Simulation summary

At the DFT-r2SCAN level, Sr2(PO4)I (#14) shows an electronic permittivity of 2.97, an ionic permittivity of 4.99, a refractive index of 1.72, a birefringence of 0.038, a reflectance below the gap of 0.070 and an electronic polarisability of 15.1 Å³ per formula unit.
According to r2SCAN+U+rVV10, C4H6FeO6 (#19) has an electrons per atom (filled shells, O 2p) of 4.8 and a band centre from the valence band top (filled shells, O 2p) of -5.20 eV.